Crystal  Space group  System  Method  Interstitial helium binding energy [eV]  Relaxation volume of one He interstitial [Å^3]  Total magnetic moment of the cell with one extra He atom relative to the pristine cell [μB]
Nb3V2Ge3  P6_3/mcm  helium interstitial (He_{i})  DFT-r2SCAN  -2.34  4.5  -0.82